First-principles data

Ti$_{5}$Te (space group Cmmm, orthorhombic), 8 GPa
functional: PBEsol
density of states N(E) averaged over approximately E$_{F}$ ± 0.2 eV: 1.361 states/eV per atom

La2CuTiO6 (space group P21/c)
functional: r2SCAN
remark: elastically unstable
elastic constant C$_{11}$: 259 GPa
elastic constant C$_{12}$: 121 GPa
elastic constant C$_{13}$: 124 GPa
elastic constant C$_{22}$: 177 GPa
elastic constant C$_{23}$: 103 GPa
elastic constant C$_{33}$: 311 GPa